{"compound": "AcCuTeO₆", "space_group": "P312", "method": "r2SCAN+rVV10", "magnetic moment [μB per atom]": 0.22}
{"compound": "Ca₆ZrO₈", "space_group": "Fm3̄m", "method": "HSE06", "magnetic moment [μB per atom]": 0.00}
{"compound": "RbNiPaTe₄", "space_group": "P2₁/m", "method": "r2SCAN+rVV10", "magnetic moment [μB per atom]": 0.02}
{"compound": "LiGaTe₂", "space_group": "Pna2₁", "method": "r2SCAN+rVV10", "magnetic moment [μB per atom]": 0.00}